{"formula": "ZnVSiO₅", "sg": "P-1", "xc": "r2SCAN+U", "heat capacity at constant volume (50 K) [J/(mol K)]": 17.6, "heat capacity at constant volume (100 K) [J/(mol K)]": 51.2, "heat capacity at constant volume (200 K) [J/(mol K)]": 105.6, "heat capacity at constant volume (298 K) [J/(mol K)]": 137.6, "heat capacity at constant volume (600 K) [J/(mol K)]": 177.6, "heat capacity at constant volume (1000 K) [J/(mol K)]": 191.2}
{"formula": "Ni₂RhTe₄", "sg": "P-1", "xc": "DFT (r2SCAN)", "E_hull [meV atom⁻¹]": 25, "crystal binding energy relative to isolated atoms [eV/atom]": 3.70, "density of states at the Fermi level [per eV per atom]": 0.45, "Sommerfeld parameter γ from the bare DOS at EF [mJ/(mol K²)]": 7.42, "crystal density [g/cc]": 8.01, "heat of formation with spin-orbit effects included [eV/atom]": -0.285}
{"formula": "SrZr2NbN5", "sg": "Pnma", "xc": "PET-MAD, harmonic, on a structure that the potential relaxed and DFT didn't", "MLIP ratio of the top to the bottom of the first phonon gap (1 if gapless)": 1.07, "EZP (ML potential) [meV atom⁻¹]": 65.1, "vibrational entropy at 298 K from a machine-learning potential [J/(mol K)]": 179.1}
{"formula": "AlTa₃N₆", "sg": "C2/m", "xc": "a learned potential, harmonic, at constant volume, on a structure that the potential relaxed and DFT didn't", "harmonic phonon heat capacity at 298 K calculated with a machine-learned potential [J/(mol K)]": 175}
{"formula": "Mg2RhPd", "sg": "Fm-3m", "xc": "DFT (r2SCAN)", "E_hull [meV atom⁻¹]": 0.0, "crystal binding energy relative to isolated atoms [eV/atom]": 3.87, "density of states at the Fermi level [per eV per atom]": 0.25, "Sommerfeld parameter γ from the bare DOS at EF [mJ/(mol K²)]": 2.36, "crystal density [g/cc]": 7.10}
{"formula": "Ta₂Co", "sg": "I4/mcm", "case": "(110)-plane biaxial strain: +1%", "xc": "PBEsol+DMFT", "Sommerfeld coefficient γ [mJ/(mol K²)]": 6.282}
{"formula": "Ti5Sn3", "sg": "P63/mcm", "xc": "r2SCAN+DMFT at 600 K with a fixed double counting", "proportion of states on the magnetic ions at the poorer edge of the DMFT band gap, defined as 0 if the gap is absent or set by a broad band [%]": 0.00, "electronic heat capacity coefficient by DMFT [mJ/(mol K²)]": 19.76}
{"formula": "PdSe", "sg": "Fm-3m", "xc": "PBEsol+DMFT", "Sommerfeld coefficient γ [mJ/(mol K²)]": 2.994}